tistarite (titanium(III) oxide)
functional: GFN1-xTB (tight binding)
unit cell volume (hexagonal axes, Z = 6): 284.6 Å³
volume per atom: 9.486 Å³

Li2AgO2 in C2/m
functional: HSE
unit cell volume (10 atoms): 103.6 Å³

Ge3 Sn1 in P4̄m2, tetragonal
functional: LDA
unit cell volume: 98.06 Å³
number of formula units Z: 1

Ga3 Rh1 Si2 Y3 in P6̄2m, hexagonal
functional: optB88-vdW
unit cell volume: 173.1 Å³
number of formula units Z: 1
volume per atom: 19.23 Å³

CsCl-type MgPd in Pm3̄m, cubic
functional: revPBE
unit cell volume: 33.31 Å³
number of formula units Z: 1

Co1 Hf1 Rh1 Sc1 in F4̄3m, cubic
functional: r²SCAN
unit cell volume: 263.0 Å³
number of atoms in the cell: 16

Al1 Ga2 In2 N5 in C222₁, orthorhombic
functional: GFN1-xTB (tight binding)
unit cell volume: 574.3 Å³
number of formula units Z: 4

Ir2PtGe4 in C2/m
functional: GGA-PBEsol
unit cell volume (Z = 2): 247.2 Å³
volume per atom: 17.66 Å³

Ca1 Pb1 Te2 in P4/mmm, tetragonal
functional: r²SCAN
unit cell volume (Z = 1): 135.8 Å³

ordered Mg₀.₂₅Zn₀.₇₅O in Cm, monoclinic
functional: r²SCAN
unit cell volume (16 atoms): 189.0 Å³

tetragonal strontium carbide
functional: LDA
unit cell volume (Z = 2): 106.5 Å³
volume per atom: 17.75 Å³

La3 Ta2 Zr5 in Pm, monoclinic
functional: r²SCAN
unit cell volume: 2149 Å³
number of atoms in the cell: 80
volume per atom: 26.86 Å³

Na1 P2 Sb1 Se6 in C2, monoclinic
functional: PBE+D3(BJ)
unit cell volume (20 atoms): 519.4 Å³
volume per atom: 25.97 Å³

TaPtTe4 in P2/m
functional: r2SCAN+rVV10
unit cell volume (Z = 1): 165.9 Å³

magnesium silicide (Mg₂Si) in Fm3̄m, cubic
functional: LDA
unit cell volume (12 atoms): 245.3 Å³

Al2 Mo1 in I4/mmm, tetragonal
functional: HISS
unit cell volume (6 atoms): 90.41 Å³

Cd1 Mg1 Te4 Zn2 in Cm, monoclinic
functional: r²SCAN
unit cell volume: 502.4 Å³
number of formula units Z: 2
volume per atom: 31.40 Å³

β-gallium(II) sulfide
functional: r2SCAN+D3(BJ)
unit cell volume (8 atoms): 173.1 Å³
volume per atom: 21.64 Å³

Au1 Co1 Sr4 in P4/mmm, tetragonal
functional: r2SCAN+rVV10
unit cell volume: 220.1 Å³
number of atoms in the cell: 6

alpha-bismuth telluride
functional: rev-vdW-DF2
unit cell volume (hexagonal axes): 527.8 Å³
number of formula units Z: 3

Cl6 Ni1 Pt1 in R3̄, rhombohedral
functional: GGA-PBE
unit cell volume (hexagonal axes, Z = 3): 510.5 Å³

WSSe in Pnnm
functional: r2SCAN+D3(BJ)
unit cell volume (Z = 4): 231.4 Å³
volume per atom: 19.28 Å³

Si6 Ta2 Zr1 in C222, orthorhombic
functional: LDA
unit cell volume (Z = 2): 263.4 Å³

wurtzite InAs in P63mc
functional: vdW-DF-C09
unit cell volume (Z = 2): 115.4 Å³
volume per atom: 28.86 Å³